DFT results

AlC<sub>4</sub>N<sub>2</sub>H<sub>4</sub>Br<sub>3</sub> (space group No. 15)
functional: r2SCAN+rVV10
phonon free energy F<sub>ph</sub>(50 K): 163 meV atom⁻¹
phonon free energy F<sub>ph</sub>(100 K): 161 meV atom⁻¹
phonon free energy F<sub>ph</sub>(200 K): 150 meV atom⁻¹
phonon free energy F<sub>ph</sub>(298 K): 135 meV atom⁻¹
phonon free energy F<sub>ph</sub>(600 K): 62 meV atom⁻¹
phonon free energy F<sub>ph</sub>(1000 K): -76 meV atom⁻¹

monoclinic Sr<sub>2</sub>ScSbO<sub>6</sub>
functional: r2SCAN meta-GGA
phonon free energy F<sub>ph</sub>(50 K): 60 meV atom⁻¹
phonon free energy F<sub>ph</sub>(100 K): 59 meV atom⁻¹
phonon free energy F<sub>ph</sub>(200 K): 48 meV atom⁻¹
phonon free energy F<sub>ph</sub>(298 K): 30 meV atom⁻¹
phonon free energy F<sub>ph</sub>(600 K): -63 meV atom⁻¹
phonon free energy F<sub>ph</sub>(1000 K): -243 meV atom⁻¹

Sr<sub>3</sub>Cu<sub>2</sub>Fe<sub>2</sub>O<sub>5</sub>S<sub>2</sub> (space group No. 139)
functional: r2SCAN meta-GGA
phonon free energy F<sub>ph</sub>(50 K): 45 meV atom⁻¹
phonon free energy F<sub>ph</sub>(100 K): 42 meV atom⁻¹
phonon free energy F<sub>ph</sub>(200 K): 27 meV atom⁻¹
phonon free energy F<sub>ph</sub>(298 K): 2 meV atom⁻¹
phonon free energy F<sub>ph</sub>(600 K): -113 meV atom⁻¹
phonon free energy F<sub>ph</sub>(1000 K): -323 meV atom⁻¹

Ge<sub>2</sub>WF<sub>8</sub> (space group No. 2)
functional: r2SCAN+U+rVV10
phonon free energy F<sub>ph</sub>(50 K): 46 meV atom⁻¹
phonon free energy F<sub>ph</sub>(100 K): 42 meV atom⁻¹
phonon free energy F<sub>ph</sub>(200 K): 25 meV atom⁻¹
phonon free energy F<sub>ph</sub>(298 K): -1 meV atom⁻¹
phonon free energy F<sub>ph</sub>(600 K): -121 meV atom⁻¹
phonon free energy F<sub>ph</sub>(1000 K): -337 meV atom⁻¹

Ag<sub>3</sub>CrF<sub>7</sub> (space group No. 8)
functional: r2SCAN+U
phonon free energy F<sub>ph</sub>(50 K): 41 meV atom⁻¹
phonon free energy F<sub>ph</sub>(100 K): 37 meV atom⁻¹
phonon free energy F<sub>ph</sub>(200 K): 19 meV atom⁻¹
phonon free energy F<sub>ph</sub>(298 K): -9 meV atom⁻¹
phonon free energy F<sub>ph</sub>(600 K): -135 meV atom⁻¹
phonon free energy F<sub>ph</sub>(1000 K): -359 meV atom⁻¹

CaZn (space group No. 63)
functional: r2SCAN meta-GGA
phonon free energy F<sub>ph</sub>(50 K): 22 meV atom⁻¹
phonon free energy F<sub>ph</sub>(100 K): 16 meV atom⁻¹
phonon free energy F<sub>ph</sub>(200 K): -8 meV atom⁻¹
phonon free energy F<sub>ph</sub>(298 K): -44 meV atom⁻¹
phonon free energy F<sub>ph</sub>(600 K): -200 meV atom⁻¹
phonon free energy F<sub>ph</sub>(1000 K): -466 meV atom⁻¹

beta-silicon carbide
functional: r2SCAN meta-GGA
phonon free energy F<sub>ph</sub>(50 K): 112 meV atom⁻¹
phonon free energy F<sub>ph</sub>(100 K): 112 meV atom⁻¹
phonon free energy F<sub>ph</sub>(200 K): 110 meV atom⁻¹
phonon free energy F<sub>ph</sub>(298 K): 104 meV atom⁻¹
phonon free energy F<sub>ph</sub>(600 K): 58 meV atom⁻¹
phonon free energy F<sub>ph</sub>(1000 K): -50 meV atom⁻¹

Tm2Cu2In (space group P4/mbm)
functional: r2SCAN meta-GGA
phonon free energy F<sub>ph</sub>(50 K): 20 meV atom⁻¹
phonon free energy F<sub>ph</sub>(100 K): 13 meV atom⁻¹
phonon free energy F<sub>ph</sub>(200 K): -14 meV atom⁻¹
phonon free energy F<sub>ph</sub>(298 K): -52 meV atom⁻¹
phonon free energy F<sub>ph</sub>(600 K): -216 meV atom⁻¹
phonon free energy F<sub>ph</sub>(1000 K): -492 meV atom⁻¹